Simulation summary

When ScGaO3 [Pnma] is calculated with r2SCAN, the unit cell volume (Z = 4) is 200.2 Å³. We ran PBE on TaFeCa$_{2}$O$_{6}$ [P4/mmm] and found that its unit cell volume (Z = 1) is 123.0 Å³ and its volume per atom is 12.30 Å³. We ran r2SCAN on Fe$_{2}$SrS$_{4}$ [I4/m] and found that its unit-cell volume is 313.0 Å³ and its number of formula units Z is 2. When Mg2Ga2Se5 [P-3m1] is calculated with r2SCAN, the cell volume is 214.4 Å³, the number of formula units Z is 1 and the volume per atom is 23.82 Å³. We ran PET-MAD-S 1.6 (machine-learned potential) on ordered Cd$_{0.5}$Zn$_{0.5}$S [P-4m2] and found that its cell volume V (4 atoms) is 89.18 Å³ and its volume per atom is 22.30 Å³. When ScKBr$_{4}$ [Cmmm] is calculated with PBEsol, the volume of the unit cell is 408.4 Å³ and the number of formula units Z is 2. We ran PBEsol on NbBiSb$_{2}$O$_{10}$ [Pm] and found that its conventional cell volume is 198.3 Å³ and its number of formula units Z is 1. We ran r2SCAN on In6PSb5 [C2] and found that its cell volume (24 atoms) is 802.6 Å³.